When BeAl2SiN4 (No. 31) (temperature: 300) is calculated with r2SCAN, the largest principal value of the r2SCAN BTE lattice thermal conductivity tensor at 300 K is 97.30 W/(m·K), the lattice contribution to the thermal conductivity at 300 K (directional average, single isotope per element, r2SCAN + BTE) is 92.01 W/(m·K), the Γ_4ph/Γ_total of heat-carrying phonons at 300 K (r2SCAN, BTE) is 2.0 %, the κ-weighted median phonon MFP (r2SCAN, BTE, 300 K) is 171.3 nm, the κ_L along a at 300 K (BTE, r2SCAN) is 79.72 W/(m·K) and the κ_lat,b (300 K, BTE, r2SCAN) is 96.59 W/(m·K).
When Al3BO6 (No. 62) (temperature: 300, grain: 20) is calculated with r2SCAN, the largest principal value of the r2SCAN BTE lattice thermal conductivity tensor at 300 K is 18.11 W/(m·K), the lattice contribution to the thermal conductivity at 300 K (directional average, single isotope per element, r2SCAN + BTE) is 15.23 W/(m·K), the Γ_4ph/Γ_total of heat-carrying phonons at 300 K (r2SCAN, BTE) is 3.2 %, the κ-weighted median phonon MFP (r2SCAN, BTE, 300 K) is 38.8 nm, the κ_L along a at 300 K (BTE, r2SCAN) is 18.11 W/(m·K) and the κ_lat,b (300 K, BTE, r2SCAN) is 12.78 W/(m·K).
We ran r2SCAN on MgBeSi2As4 (I-42m) (temperature: 300) and found that its largest principal value of the r2SCAN BTE lattice thermal conductivity tensor at 300 K is 43.04 W/(m·K), its lattice contribution to the thermal conductivity at 300 K (directional average, single isotope per element, r2SCAN + BTE) is 39.78 W/(m·K), its Γ_4ph/Γ_total of heat-carrying phonons at 300 K (r2SCAN, BTE) is 11.1 %, its κ-weighted median phonon MFP (r2SCAN, BTE, 300 K) is 290.4 nm, its κ_L along a at 300 K (BTE, r2SCAN) is 43.04 W/(m·K) and its κ_lat,b (300 K, BTE, r2SCAN) is 43.04 W/(m·K).
When LiGaO2 (Pna21) is calculated with r2SCAN, the largest principal value of the r2SCAN BTE lattice thermal conductivity tensor at 300 K is 23.24 W/(m·K).
We ran r2SCAN on Cd2SiS4 (No. 121) and found that its largest principal value of the r2SCAN BTE lattice thermal conductivity tensor at 300 K is 5.42 W/(m·K), its lattice contribution to the thermal conductivity at 300 K (directional average, single isotope per element, r2SCAN + BTE) is 4.35 W/(m·K), its Γ_4ph/Γ_total of heat-carrying phonons at 300 K (r2SCAN, BTE) is 18.8 %, its κ-weighted median phonon MFP (r2SCAN, BTE, 300 K) is 147.0 nm, its κ_L along a at 300 K (BTE, r2SCAN) is 3.74 W/(m·K) and its κ_lat,b (300 K, BTE, r2SCAN) is 3.74 W/(m·K).
We ran r2SCAN on BaLaCuS3 (No. 62) (temperature: 300) and found that its largest principal value of the r2SCAN BTE lattice thermal conductivity tensor at 300 K is 2.25 W/(m·K), its lattice contribution to the thermal conductivity at 300 K (directional average, single isotope per element, r2SCAN + BTE) is 1.92 W/(m·K), its Γ_4ph/Γ_total of heat-carrying phonons at 300 K (r2SCAN, BTE) is 5.7 %, its κ-weighted median phonon MFP (r2SCAN, BTE, 300 K) is 26.5 nm, its κ_L along a at 300 K (BTE, r2SCAN) is 1.78 W/(m·K) and its κ_lat,b (300 K, BTE, r2SCAN) is 2.25 W/(m·K).
When CuHg2InS4 (No. 121) (temperature: 300) is calculated with r2SCAN (remark: without scattering by electrons), the largest principal value of the r2SCAN BTE lattice thermal conductivity tensor at 300 K is 1.87 W/(m·K), the lattice contribution to the thermal conductivity at 300 K (directional average, single isotope per element, r2SCAN + BTE) is 1.56 W/(m·K), the κ_L along a at 300 K (BTE, r2SCAN) is 1.87 W/(m·K), the κ_lat,b (300 K, BTE, r2SCAN) is 1.87 W/(m·K) and the phonon thermal conductivity along the c axis at 300 K from r2SCAN Boltzmann transport calculations is 0.94 W/(m·K).
We ran r²SCAN+rVV10 on Ag2CdSiTe4 (No. 121) (temperature: 300) and found that its largest principal value of the r2SCAN BTE lattice thermal conductivity tensor at 300 K is 0.79 W/(m·K), its lattice contribution to the thermal conductivity at 300 K (directional average, single isotope per element, r2SCAN + BTE) is 0.73 W/(m·K), its Γ_4ph/Γ_total of heat-carrying phonons at 300 K (r2SCAN, BTE) is 32.8 %, its κ-weighted median phonon MFP (r2SCAN, BTE, 300 K) is 13.2 nm, its κ_L along a at 300 K (BTE, r2SCAN) is 0.79 W/(m·K) and its κ_lat,b (300 K, BTE, r2SCAN) is 0.79 W/(m·K).